DFT results

According to r2SCAN+rVV10, tetragonal Hg2GeTe4 (space group I-4, tetragonal) has an E_above_hull of 0.0 meV/atom, an E_coh of 2.35 eV atom⁻¹, a mass density of 7.17 g/cc and a DFT+SOC formation energy of -0.137 eV atom⁻¹.
According to r²SCAN, Ba2PbNpO6 (space group C2/m) has an E_above_hull of 24 meV/atom, an E_coh of 5.66 eV atom⁻¹, a mass density of 7.77 g/cc and a DFT+SOC formation energy of -2.825 eV atom⁻¹.
At the r²SCAN level, tetragonal Li2PbTa2O7 (space group I4/mmm, tetragonal) shows an E_above_hull of 25 meV/atom, an E_coh of 6.13 eV atom⁻¹, a mass density of 8.09 g/cc and a DFT+SOC formation energy of -2.618 eV atom⁻¹.
According to r2SCAN+rVV10, triclinic C7H6Cl2N2S (space group P-1, triclinic) has an E_above_hull of 264 meV/atom, an E_coh of 4.73 eV atom⁻¹ and a mass density of 1.71 g/cc.
At the r²SCAN level, orthorhombic CeCrS3 (space group Pnma, orthorhombic) shows an E_above_hull of 0.0 meV/atom, an E_coh of 5.01 eV atom⁻¹ and a mass density of 4.92 g/cc.
At the r2SCAN+rVV10 level, C14H24Cl2N4O10 (space group P-1) shows an E_above_hull of 491 meV/atom, an E_coh of 4.21 eV atom⁻¹ and a mass density of 1.63 g/cc.
At the r2SCAN+rVV10 level, rhombohedral EuGa2I6 (space group R3, rhombohedral) shows an E_above_hull of 0.0 meV/atom, an E_coh of 2.88 eV atom⁻¹, a mass density of 4.75 g/cc and a DFT+SOC formation energy of -0.955 eV atom⁻¹.
According to r2SCAN+rVV10, monoclinic AgC12N2H8Cl (space group C2, monoclinic) has an E_above_hull of 221 meV/atom, an E_coh of 5.25 eV atom⁻¹ and a mass density of 2.15 g/cc.